Simulation summary

HSEsol gives cesium thiocyanate (CsSCN) (space group Pnma, No. 62) a unit cell volume of 413.0 Å³, a number of atoms in the cell of 16 and a volume per atom of 25.81 Å³. optB86b-vdW predicts that Pd2AgCu3 (space group P4/mmm, No. 123) has a cell volume V of 82.00 Å³, a number of atoms in the cell of 6 and a volume per atom of 13.67 Å³. r²SCAN gives Zr3Os (space group I-42m, No. 121) a cell volume (32 atoms) of 665.3 Å³ and a volume per atom of 20.79 Å³. r²SCAN predicts that Ni2GaSeS2 (space group P1, No. 1) has a cell volume (Z = 2) of 224.3 Å³ and a volume per atom of 18.69 Å³.